According to r2SCAN+rVV10, RbAl(SeO<sub>4</sub>)<sub>2</sub> (P-3m1) has a cell volume V of 184.6 Å³ and a number of formula units Z of 1.
At the r2SCAN+rVV10 level, Na<sub>3</sub>AlTe<sub>3</sub> (P2<sub>1</sub>/c) shows a cell volume V (28 atoms) of 855.4 Å³.
According to r2SCAN+rVV10, NaBaSb (P-62m) has a cell volume V (9 atoms) of 314.2 Å³.
At the hybrid DFT (HSE06) level, BaSr (Fd-3m) shows a cell volume V of 987.9 Å³ and a number of formula units Z of 8.
According to MACE-MPA-0+D3(BJ) (machine-learned potential), ordered Ti<sub>0.5</sub>Hf<sub>0.5</sub>O<sub>2</sub> (Cmmm) has a cell volume V of 138.3 Å³ and a number of atoms in the cell of 12.
At the rev-vdW-DF2 level, TaVPd<sub>2</sub> (P4mm) shows a cell volume V of 61.15 Å³ and a number of atoms in the cell of 4.
According to r2SCAN+D3(BJ)+SOC, ScGa4AlSb6 (P3m1) has a cell volume V of 355.0 Å³, a number of atoms in the cell of 12 and a volume per atom of 29.58 Å³.
At the DFT (PBEsol) level, ordered Hf<sub>0.5</sub>Zr<sub>0.5</sub>C (P4/mmm) shows a cell volume V of 49.88 Å³ and a number of atoms in the cell of 4.
At the DFT (r2SCAN) level, cubic LiI (remark: doubtful) shows a cell volume V (Z = 4) of 214.9 Å³ and a volume per atom of 26.87 Å³.
At the r2SCAN+rVV10 level, K<sub>2</sub>TiBr<sub>6</sub> (Fm-3m) shows a cell volume V (Z = 4) of 1085 Å³ and a volume per atom of 30.14 Å³.
At the r2SCAN+D3(BJ) level, Te<sub>4</sub>O<sub>4</sub>Se<sub>3</sub>S (Cm) shows a cell volume V of 486.0 Å³ and a number of atoms in the cell of 24.
According to DFT (r2SCAN), AgCu<sub>2</sub>Al<sub>3</sub> (P2/m) has a cell volume V of 85.56 Å³ and a number of formula units Z of 1.
According to DFT (r2SCAN), cementite (Fe<sub>3</sub>C) has a cell volume V of 153.9 Å³, a number of atoms in the cell of 16 and a volume per atom of 9.620 Å³.
At the PET-OMAD-S (machine-learned potential) level, stannite Cu<sub>2</sub>CdGeS<sub>4</sub> shows a cell volume V (16 atoms) of 309.2 Å³ and a volume per atom of 19.33 Å³.
At the DFT (r2SCAN) level, SiS<sub>2</sub> (I-42d) shows a cell volume V (48 atoms) of 2136 Å³ and a volume per atom of 44.51 Å³.
At the DFT (LDA) level, CaHgBr2 (R-3m) shows a cell volume V (hexagonal axes) of 372.5 Å³ and a number of atoms in the cell of 12.
According to MACE-MPA-0 (machine-learned potential), Pd<sub>6</sub>AgAl<sub>2</sub> (Fmmm) has a cell volume V of 549.5 Å³ and a number of formula units Z of 4.
At the MACE-MPA-0 (machine-learned potential) level, ZnSc2GeO6 (I4/m) shows a cell volume V of 214.7 Å³, a number of formula units Z of 2 and a volume per atom of 10.74 Å³.
According to DFT (r2SCAN), Rh4CuZn3 (I4/mmm) has a cell volume V (16 atoms) of 210.7 Å³ and a volume per atom of 13.17 Å³.
According to DFT (PBE), GeSi<sub>2</sub>O<sub>6</sub> (C2/c) has a cell volume V (36 atoms) of 406.0 Å³.
According to LDA+U, LaIn<sub>3</sub> (Pm-3m) has a cell volume V (4 atoms) of 101.0 Å³.
At the r2SCAN+rVV10 level, Pb7Bi4Te13 (P-1) shows a cell volume V of 853.7 Å³ and a number of atoms in the cell of 24.
At the r2SCAN+rVV10 level, KLa<sub>2</sub>GaS<sub>5</sub> (I4/mcm) shows a cell volume V (36 atoms) of 871.6 Å³.
According to PET-OMat-S (machine-learned potential), Be<sub>3</sub>CdS<sub>3</sub>Se (R3m) has a cell volume V (hexagonal axes) of 421.9 Å³ and a number of atoms in the cell of 24.
According to DFT (PBEsol), cubic GaSb has a cell volume V of 228.4 Å³ and a number of formula units Z of 4.
At the DFT (r2SCAN) level, ScPt<sub>3</sub>B (P4/nmm) shows a cell volume V (Z = 2) of 150.1 Å³.
At the DFT (r2SCAN) level, Ba<sub>4</sub>Nb<sub>2</sub>O<sub>9</sub> (P-6) shows a cell volume V (45 atoms) of 781.2 Å³.
At the PET-OMat-S (machine-learned potential) level, YBi (Pm-3m) shows a cell volume V of 59.02 Å³ and a number of atoms in the cell of 2.
At the r2SCAN0 level, double perovskite Ca<sub>3</sub>WO<sub>6</sub> shows a cell volume V (Z = 2) of 253.6 Å³.
At the DFT (PBEsol) level, MnFeAl<sub>2</sub> (I-4m2) shows a cell volume V of 101.6 Å³ and a number of atoms in the cell of 8.
At the DFT (PBE) level, KB<sub>2</sub>O<sub>3</sub>F (P6<sub>3</sub>) shows a cell volume V (14 atoms) of 171.9 Å³.
According to HSE06+D3(BJ), TiVMoSnS8 (P2/m) has a cell volume V of 222.2 Å³ and a number of formula units Z of 1.